DFT results

Q: What does PBE give for CeTi2Si2 in I4/mmm, No. 139?
A: The density is 5.15 g/cm³, the energy above competing phases is 44 meV/atom, the cohesive energy is 5.49 eV/atom and the states at Fermi level is 1.22 per eV per atom.

Task: estimate the PBE result for MgC2O4 in P21/c, No. 14.
Answer: density 2.47 g/cm³, energy above competing phases 85 meV/atom and cohesive energy 5.90 eV/atom

Task: estimate the vdW-DF3-opt2 result for Bi2CdPdO6 in R3, No. 146.
Answer: density 8.80 g/cm³ and energy above competing phases 38 meV/atom

Task: estimate the r²SCAN+rVV10 result for Ag4TiTe4 in I-42m, No. 121.
Answer: density 6.35 g/cm³, energy above competing phases 52 meV/atom and cohesive energy 3.35 eV/atom

Q: What does r2SCAN give for LaMgTl in P-62m, No. 189?
A: The density is 7.10 g/cm³, the energy above competing phases is -58 meV/atom, the cohesive energy is 3.06 eV/atom and the states at Fermi level is 0.08 per eV per atom.

Q: What does r2SCAN give for Ba2TiWO6 in Fm-3m, No. 225?
A: The density is 7.68 g/cm³, the energy above competing phases is 42 meV/atom, the cohesive energy is 6.40 eV/atom and the states at Fermi level is 0.28 per eV per atom.

Task: estimate the r2SCAN result for Na5Ir2(HF2)F10 in P-1, No. 2 (non-spin-polarized).
Answer: density 4.70 g/cm³ and cohesive energy 3.90 eV/atom

Task: estimate the r2SCAN result for CaFe2Ge2 in I4/mmm, No. 139.
Answer: density 5.79 g/cm³, energy above competing phases 64 meV/atom, cohesive energy 4.12 eV/atom and states at Fermi level 0.65 per eV per atom

Task: estimate the r²SCAN+rVV10 result for Cs2LiScCl6 in R-3m, No. 166.
Answer: density 3.28 g/cm³, energy above competing phases -23 meV/atom and cohesive energy 3.99 eV/atom

Q: What does r2SCAN give for CoIrBe2 in Fm-3m, No. 225?
A: The density is 11.33 g/cm³, the energy above competing phases is 45 meV/atom and the cohesive energy is 5.28 eV/atom.

Q: What does PBE give for YNi3Ga2 in P6/mmm, No. 191?
A: The density is 7.40 g/cm³, the energy above competing phases is 13 meV/atom, the cohesive energy is 4.50 eV/atom and the states at Fermi level is 0.53 per eV per atom.

Task: estimate the r2SCAN result for Rb3AgO in Pm-3m, No. 221.
Answer: density 3.63 g/cm³ and cohesive energy 2.17 eV/atom

Task: estimate the r2SCAN result for Zr3Mo2Ga3B in P63/mcm.
Answer: density 7.76 g/cm³, cohesive energy 5.37 eV/atom and states at Fermi level 0.525 per eV per atom

Q: What does r2SCAN give for Cu2ZnTiSe4 in I-42m, No. 121?
A: The density is 5.26 g/cm³, the energy above competing phases is 71 meV/atom and the cohesive energy is 3.72 eV/atom.

Q: What does r2SCAN give for SrGaC3 in R-3m, No. 166?
A: The density is 4.22 g/cm³, the cohesive energy is 5.79 eV/atom and the states at Fermi level is 0.24 per eV per atom.

Task: estimate the r2SCAN result for LiNbNi2As2 in R3m, No. 160.
Answer: density 6.83 g/cm³, energy above competing phases 1 meV/atom and cohesive energy 4.42 eV/atom